First-principles data

At the DFT (LDA) level, Y3Os2Au (P4/mmm) shows a density of states within about 0.2 eV of the Fermi level of 0.437 states/eV per atom.
According to DFT (LDA), triclinic C4H8N10O8 (No. 2) (-0.8% isotropic strain within the (010) plane) (remark: doubtful) has a mean electron effective mass of 4.52 m_e.